Computed values

[band alignment in G0W0 (on r2SCAN's bands)] AlAsO4 [R-3], (0001) surface: surface IP (G0W0) = 11.09 eV, electron affinity χ of the lowest-energy surface from G_0W_0 = 5.70 eV
[band alignment in G0W0 (on r2SCAN's bands)] tetragonal InBa2O3F [P4/nmm], (100) surface, atoms: as cut: surface IP (G0W0) = 5.06 eV, surface EA (G0W0) = 0.74 eV
[band alignment in G0W0 (on r2SCAN's bands)] orthorhombic ZrTm2S5 [Pnma], (001) surface, against: TiO2 (remark: 4f levels left out): surface IP (G0W0) = 7.09 eV, surface EA (G0W0) = 4.71 eV, CBO vs rutile TiO2 (G0W0, most stable facet) = 0.06 eV, Ev(rutile TiO2) − Ev at the G0W0 level = -1.07 eV, minimum band offset relative to rutile TiO2 (G0W0) = -1.07 eV